Simulation summary

Compound, Space group, Functional, Crystallographic density Dx [g cm⁻³], E_hull (compound itself excluded from the hull) [meV/atom], Cohesion energy [eV per atom], D(EF) [per eV per atom]
monoclinic Ni₃SiSe, P2₁/m, r²SCAN+rVV10, 7.04, 60, 4.86, 0.63